Task: estimate the EAM (force field) result for PdNi3 (Cmmm).
Answer: lowest zone-center optical phonon frequency (negative if imaginary) 92.77 cm⁻¹

Q: What does PET-OMat-S (machine-learned potential) give for cubic ZrN (ε_biax = -0.75% in the (001) plane)?
A: The lowest zone-center optical phonon frequency (negative if imaginary) is 454.4 cm⁻¹.

Task: estimate the GGA-PBEsol result for InAl2N3 (P-3m1, no. 164).
Answer: lowest zone-center optical phonon frequency (negative if imaginary) 154.8 cm⁻¹, average high-frequency dielectric constant 6.583, average lattice thermal conductivity at 300 K 14.35 W m⁻¹ K⁻¹, κL (⊥ c, 300 K) 15.26 W m⁻¹ K⁻¹, lattice thermal conductivity parallel to c (300 K) 12.52 W m⁻¹ K⁻¹ and orientation-averaged phonon thermal conductivity at 300 K for isotopically pure material 14.36 W m⁻¹ K⁻¹

Task: estimate the SevenNet-l3i5 (machine-learned potential) result for HgAgN (P-6m2, no. 187).
Answer: lowest zone-center optical phonon frequency (negative if imaginary) 63.37 cm⁻¹